Computed values

[r2SCAN+U] Ag5Fe2F12 [C2/m]: ∂Eg/∂p = -14.5 meV/GPa, calculated bandgap volume deformation potential αV = 0.74 eV, calculated direct band gap deformation potential ∂Eg,dir/∂ln V = 0.45 eV, logarithmic volume derivative of the magnetic moment = 0.08, hydrostatic bulk modulus = 51.1 GPa
[DFT (r2SCAN)] calcium pyrotantalate (Ca2Ta2O7) [C2/m]: ∂Eg/∂p = 21.6 meV/GPa, calculated bandgap volume deformation potential αV = -1.96 eV, calculated direct band gap deformation potential ∂Eg,dir/∂ln V = -2.18 eV, hydrostatic bulk modulus = 90.7 GPa
[DFT (r2SCAN)] tetragonal garnet calcium metagermanate: ∂Eg/∂p = 45.4 meV/GPa, calculated bandgap volume deformation potential αV = -5.85 eV, calculated direct band gap deformation potential ∂Eg,dir/∂ln V = -5.94 eV, hydrostatic bulk modulus = 129 GPa; vs observed: bulk modulus 124 GPa (garnet)
[DFT (r2SCAN)] Ca2ZnMoO6 [P2_1/c]: ∂Eg/∂p = -7.7 meV/GPa, calculated bandgap volume deformation potential αV = 1.19 eV, calculated direct band gap deformation potential ∂Eg,dir/∂ln V = 1.49 eV, hydrostatic bulk modulus = 155 GPa
[DFT (r2SCAN)] MgGa2SiN4 [I-42m]: ∂Eg/∂p = 42.1 meV/GPa, calculated bandgap volume deformation potential αV = -8.17 eV, calculated direct band gap deformation potential ∂Eg,dir/∂ln V = -8.12 eV, hydrostatic bulk modulus = 194 GPa
[DFT (r2SCAN)] Ba3ZnRuIrO9 [P-3m1]: ∂Eg/∂p = -6.0 meV/GPa, calculated bandgap volume deformation potential αV = 0.71 eV, calculated direct band gap deformation potential ∂Eg,dir/∂ln V = 0.71 eV, logarithmic volume derivative of the magnetic moment = 0.41, hydrostatic bulk modulus = 119 GPa
[DFT (r2SCAN)] Cu4O(PO4)2 [Pnma]: ∂Eg/∂p = -0.4 meV/GPa, calculated bandgap volume deformation potential αV = 0.04 eV, calculated direct band gap deformation potential ∂Eg,dir/∂ln V = 0.38 eV, logarithmic volume derivative of the magnetic moment = 0.01, hydrostatic bulk modulus = 102 GPa
[DFT (r2SCAN)] PtVO4 [I4_1md]: ∂Eg/∂p = 1.1 meV/GPa, calculated bandgap volume deformation potential αV = -0.28 eV, calculated direct band gap deformation potential ∂Eg,dir/∂ln V = -0.35 eV, logarithmic volume derivative of the magnetic moment = 0.71, hydrostatic bulk modulus = 258 GPa
[DFT (r2SCAN)] CaAgVO4 [P2_1/m]: ∂Eg/∂p = -98.5 meV/GPa, calculated bandgap volume deformation potential αV = 2.48 eV, calculated direct band gap deformation potential ∂Eg,dir/∂ln V = 1.78 eV, hydrostatic bulk modulus = 25.1 GPa
[DFT (r2SCAN)] CaMg2FeH8 [P-3m1]: ∂Eg/∂p = 20.8 meV/GPa, calculated bandgap volume deformation potential αV = -1.23 eV, calculated direct band gap deformation potential ∂Eg,dir/∂ln V = -1.44 eV, hydrostatic bulk modulus = 59.2 GPa
[DFT (r2SCAN)] Cu2ZrTeSeS [C2/m]: ∂Eg/∂p = -63.9 meV/GPa, calculated bandgap volume deformation potential αV = 2.47 eV, calculated direct band gap deformation potential ∂Eg,dir/∂ln V = 1.57 eV, hydrostatic bulk modulus = 38.7 GPa
[r2SCAN+U] Tutton's salt Rb2Ni(SO4)2·6H2O: ∂Eg/∂p = 57.8 meV/GPa, calculated bandgap volume deformation potential αV = -1.64 eV, calculated direct band gap deformation potential ∂Eg,dir/∂ln V = -3.77 eV, logarithmic volume derivative of the magnetic moment = -0.02, hydrostatic bulk modulus = 28.3 GPa
[DFT (r2SCAN)] TaIrCuGa [F-43m]: ∂Eg/∂p = 4.7 meV/GPa, calculated bandgap volume deformation potential αV = -1.05 eV, calculated direct band gap deformation potential ∂Eg,dir/∂ln V = -1.30 eV, hydrostatic bulk modulus = 225 GPa
[DFT (r2SCAN)] Sr2MgS3 [Pnma]: ∂Eg/∂p = -37.2 meV/GPa, calculated bandgap volume deformation potential αV = 1.84 eV, calculated direct band gap deformation potential ∂Eg,dir/∂ln V = 1.84 eV, hydrostatic bulk modulus = 49.5 GPa
[r2SCAN+rVV10] SrSn2I6 [C2/m]: ∂Eg/∂p = -69.5 meV/GPa, calculated bandgap volume deformation potential αV = 0.94 eV, calculated direct band gap deformation potential ∂Eg,dir/∂ln V = 1.54 eV, hydrostatic bulk modulus = 13.6 GPa
[r2SCAN+U] β-BaV2(P2O7)2: ∂Eg/∂p = 6.3 meV/GPa, calculated bandgap volume deformation potential αV = -0.34 eV, calculated direct band gap deformation potential ∂Eg,dir/∂ln V = -0.20 eV, logarithmic volume derivative of the magnetic moment = 0.03, hydrostatic bulk modulus = 53.7 GPa